First-principles data

PBEsol run on rhombohedral ZnSiN2 (R3m) finished: volume of the conventional unit cell (hexagonal axes) = 125.2 Å³, number of formula units Z = 3
PBEsol run on ScTiBiAlO6 (R3) finished: unit cell volume (hexagonal axes, 30 atoms) = 340.2 Å³
PBEsol run on CaF2 (Fm-3m) finished: volume of the unit cell (Z = 4) = 159.7 Å³
SevenNet-l3i5 (machine-learned potential) run on zinc-blende SnC (F-43m) finished: volume of the conventional unit cell (Z = 4) = 131.8 Å³
GFN1-xTB (tight binding) run on trigonal AlGa3In2N6 (P3m1) finished: unit cell volume = 170.8 Å³, number of formula units Z = 1
r²SCAN run on monoclinic CoBa3O6 (C2/m) finished: unit-cell volume (Z = 2) = 316.0 Å³
MACE-MPA-0+D3(BJ) (machine-learned potential) run on cubic TiHfBiKO6 (F-43m) finished: unit cell volume (Z = 4) = 511.5 Å³, volume per atom = 12.79 Å³
PBEsol run on Cu finished: conventional cell volume = 45.78 Å³, number of atoms in the cell = 4, volume per atom = 11.45 Å³
HSE06+D3 run on orthorhombic Os2Si3 (Pbcn) finished: cell volume V (Z = 8) = 536.8 Å³
PBE+U run on α-VNaO3 (C2/c) finished: volume of the unit cell = 601.2 Å³, number of formula units Z = 8
MACE-MPA-0 (machine-learned potential) run on cubic Pd3BaO4 (Pm-3n) finished: cell volume V (16 atoms) = 218.3 Å³
r²SCAN run on tetragonal Rh2MgSc (P4/mmm) finished: cell volume V = 62.24 Å³, number of formula units Z = 1, volume per atom = 15.56 Å³